Simulation summary

Formula & Symmetry & Method & Result \\
\hline
HgCs$_{2}$GeCl$_{6}$ & #225 & r2SCAN+rVV10 & unit cell volume (40 atoms) 1161 Å³ \\
Ga$_{4}$CuPdMg$_{2}$ & #38 & DFT-r2SCAN & unit cell volume 262.2 Å³; number of atoms in the cell 16 \\
BeGd$_{2}$O$_{4}$ & #62 & DFT-r2SCAN & volume of the unit cell 371.6 Å³; number of atoms in the cell 28 \\
Ga3Bi3Te4Se2 & P-1 & DFT-HSE06 & unit cell volume 355.4 Å³; number of formula units Z 1 \\
AgAl & #65 & DFT-PBE & cell volume 69.14 Å³; number of atoms in the cell 4 \\
ordered Zn$_{0.25}$Hg$_{0.75}$S$_{0.5}$Se$_{0.5}$ & #42 & DFT-HSE06 & unit cell volume (32 atoms) 832.3 Å³; volume per atom 26.01 Å³ \\
pseudobrookite iron(III) titanate & - & DFT-PBEsol & volume of the conventional unit cell 360.0 Å³; number of formula units Z 4 \\
Cd2ZnSeTeS & Cc & DFT-r2SCAN & cell volume 655.6 Å³; number of formula units Z 4 \\
VSc$_{3}$O$_{6}$ & #146 & DFT-r2SCAN & cell volume V (hexagonal axes, 30 atoms) 337.1 Å³ \\
ordered K$_{0.5}$Li$_{0.5}$TaO$_{3}$ & #155 & DFT-PBEsol & conventional cell volume (hexagonal axes) 360.0 Å³; number of atoms in the cell 30; volume per atom 12.00 Å³ \\
ordered Ga$_{0.75}$Al$_{0.25}$P$_{0.5}$As$_{0.5}$ & #25 & GFN1-xTB (tight binding) & unit cell volume 181.8 Å³; number of atoms in the cell 8 \\
cobalt monoxide & #40 & r2SCAN+U & cell volume V 77.36 Å³; number of atoms in the cell 8; volume per atom 9.670 Å³ \\
O3-NaScO2 & R-3m & TPSS & unit cell volume (hexagonal axes) 143.1 Å³; number of formula units Z 3 \\
MgLaPd2Ge & I-4m2 & MS2 & unit cell volume (Z = 2) 200.7 Å³ \\
BiCaS$_{2}$Cl & #62 & r2SCAN+rVV10 & unit cell volume 512.8 Å³; number of atoms in the cell 20 \\
In$_{7}$As$_{5}$Sb$_{2}$ & #160 & GFN1-xTB (tight binding) & conventional cell volume (hexagonal axes) 1257 Å³; number of formula units Z 3 \\
AlNaTe$_{2}$ & #140 & r2SCANh & cell volume V (Z = 4) 469.1 Å³; volume per atom 29.32 Å³ \\
SrPuO4 & C2/m & DFT-r2SCAN & cell volume 163.3 Å³; number of atoms in the cell 12 \\
Sn$_{2}$Cs$_{2}$O$_{3}$ & #62 & r2SCAN+rVV10 & unit cell volume 733.0 Å³; number of formula units Z 4 \\
Al4P2AsSb & Cm & PBE+D3 & cell volume V 377.1 Å³; number of atoms in the cell 16; volume per atom 23.57 Å³ \\
Ga$_{2}$Se$_{2}$S$_{3}$ & #8 & DFT-PBEsol & conventional cell volume (14 atoms) 305.6 Å³ \\
In$_{3}$Na$_{3}$Se$_{4}$S$_{2}$ & #12 & DFT-r2SCAN & cell volume V 556.3 Å³; number of formula units Z 2 \\
Zr$_{2}$CN & #187 & DFT-r2SCAN & volume of the conventional unit cell (Z = 2) 100.7 Å³ \\
SnZrS$_{4}$ & #12 & rev-vdW-DF2 & unit cell volume 274.8 Å³; number of atoms in the cell 12 \\